DFT results

LDA gives Mn2Fe4Al3In3 (I4/mmm) (remark: another spin order may be lower) a net magnetic moment of 10.69 μB per formula unit. r2SCAN predicts that Al2Cu4Co (R-3m) (remark: another spin order may be lower) has a net magnetic moment of 1.03 μB per formula unit. r2SCAN predicts that Na2Cr3GaO8 (C2/c) (remark: another spin order may be lower) has a net magnetic moment of 7.0 μB per formula unit. HSE06+D3 predicts that wurtzite AlAs (P6_3mc) has a net magnetic moment of 0.00 μB per formula unit. r2SCAN predicts that PtPS (Pbcn) has a net magnetic moment of 0.00 μB per formula unit. rSCAN predicts that Pt2Co3 (P-3m1) (remark: another spin order may be lower) has a net magnetic moment of 5.74 μB per formula unit. r2SCAN predicts that CoTh2Si3 (Fmmm) has a net magnetic moment of 0.00 μB per formula unit. BEEF-vdW gives Sn2In3AlMn6Zr (P-6m2) (remark: another spin order may be lower) a net magnetic moment of 15.84 μB per formula unit. PBEsol+SOC predicts that Co4RhNb (F-43m) has a net magnetic moment of 5.80 μB per formula unit. r2SCAN gives Cu2Y2Si (C2/c) a net magnetic moment of 0.00 μB per formula unit. r²SCAN+rVV10 gives CaTlCsSi4O10 (P-1) a net magnetic moment of 0.00 μB per formula unit. r²SCAN+D4 predicts that HfTe6 (Cmcm) has a net magnetic moment of 0.00 μB per formula unit. PBE predicts that Ce2Cl3Br3 (Pm) (remark: another spin order may be lower) has a net magnetic moment of 2.0 μB per formula unit. r2SCAN predicts that SnFe3Ge (R-3m) has a net magnetic moment of 7.13 μB per formula unit. PBE+U gives Ni2OF2 (P4_2/nmc) a net magnetic moment of 0.00 μB per formula unit. r²SCAN+rVV10 gives ThPt2La4Te8 (I-4) a net magnetic moment of 0.00 μB per formula unit. vdW-DF2 predicts that NiMnH4 (P4/mmm) (remark: doubtful: a reported test of magnetic order or of stability may not show what is said of it; another spin order may be lower) has a net magnetic moment of 2.90 μB per formula unit. PBE gives In2EuSiGe (I4mm) (remark: another spin order may be lower) a net magnetic moment of 7.07 μB per formula unit. HSE06 gives SnSrO3 (Cmcm) a net magnetic moment of 0.00 μB per formula unit. r2SCAN predicts that LaMgNSe (P3m1) has a net magnetic moment of 0.00 μB per formula unit. r2SCAN gives KGdW2O8 (C2/c) (remark: the magnetic order is undecided) a net magnetic moment of 0.00 μB per formula unit. PBE+U gives Sn2Sr3Eu2P6 (Pbam) (remark: another spin order may be lower) a net magnetic moment of 13.99 μB per formula unit. MS-B86bl predicts that FeBiO3 (R3m) (remark: other calculations of this phase find no net moment) has a net magnetic moment of 5.0 μB per formula unit. vdW-DF2 gives Mn2CoGe (F-43m) (remark: doubtful) a net magnetic moment of 3.0 μB per formula unit. r2SCAN gives AgCuCo6 (Pmm2) (remark: another spin order may be lower) a net magnetic moment of 11.35 μB per formula unit. LDA predicts that HCrO2 (I4/m) (remark: another spin order may be lower) has a net magnetic moment of 2.90 μB per formula unit. r²SCAN+rVV10 predicts that Al3Pd2Ca (P6/mmm) has a net magnetic moment of 0.00 μB per formula unit. HSE06 gives NdCsS2 (R-3m) (remark: other calculations of this phase find no net moment) a net magnetic moment of 3.0 μB per formula unit. HSE06+D3 gives Hg2AgTe2I (Imm2) a net magnetic moment of 0.00 μB per formula unit. r2SCAN predicts that VCdNaO4 (Cmcm) has a net magnetic moment of 0.00 μB per formula unit. r²SCAN+rVV10 predicts that GaNaK2As2 (Ibam) has a net magnetic moment of 0.00 μB per formula unit. r²SCAN+rVV10 gives NpInK2Cl6 (C2/m) a net magnetic moment of 4.0 μB per formula unit.